Calculated properties

| crystal | symmetry | functional | remark | theoretical energy range of the band gap covered by surface states [eV] | theoretical energy by which filled surface states extend into the bandgap [eV] | theoretical extent of unoccupied surface states into the band gap [eV] |
|---|---|---|---|---|---|---|
| Cu2Ga2W3MoO16 | P1 | a search for surface states (r2SCAN) | may differ on a face or cut of like energy; a learned potential puts a cut that couldn't be used 0.27 J/m² lower | 0.00 | 0.00 | 0.00 |